Computed values

When Pd4Sn3 [#139] is calculated with r2SCAN meta-GGA, the color coordinate L* is 85, the a* value is -1, the yellowness (b*) is 14 and the chroma C* is 14.